| Crystal | Symmetry | Theory | Result |
|---|---|---|---|
| Sc3GeS2 | Immm | r2SCAN+rVV10 | unit cell volume (12 atoms) 223.9 Å³ |
| Cs2 Te1 | Pnma, no. 62 | r2SCAN+rVV10 | unit cell volume (Z = 4) 583.0 Å³ |
| Al1 H4 Na1 | I4$_1$/a, no. 88 | r2SCAN meta-GGA | unit cell volume 271.2 Å³; number of atoms in the cell 24; volume per atom 11.30 Å³ |
| cubic perovskite BaMoO3 | Pm-3m | HSE12 | unit cell volume (Z = 1) 64.26 Å³ |
| B1 N1 | P$\bar{6}$m2, no. 187 | DFT-LDA | unit cell volume 34.00 Å³; number of atoms in the cell 4; volume per atom 8.499 Å³ |
| N3 S2 Ti5 | R$\bar{3}$m, no. 166 | r2SCAN meta-GGA | unit cell volume (hexagonal axes) 345.3 Å³; number of atoms in the cell 30; volume per atom 11.51 Å³ |
| N1 Na1 Sr3 | P6$_3$/mmc, no. 194 | r2SCAN+rVV10 | unit cell volume (Z = 2) 363.8 Å³; volume per atom 36.38 Å³ |
| Zr5CN4 | C2/m | DFT (PBEsol) | unit cell volume 240.1 Å³; number of formula units Z 2 |